compound	symmetry	method	remark	ΔH_f [eV/atom]
CuAgGeSeTe₂	P2₁	DFT-LDA	doubtful: it includes the strain energy of another functional's geometry	-0.04
NbNiRuIr	Pmmm	r2SCAN meta-GGA	-	-0.39